Computed values

As2 Sc5 (Cmcm) by DFT (PBEsol) -> unit cell volume 553.6 Å³, number of formula units Z 4
Ag1 Al1 Hg2 Se4 (I-42m) by DFT (PBEsol) -> cell volume V (Z = 2) 422.0 Å³, volume per atom 26.37 Å³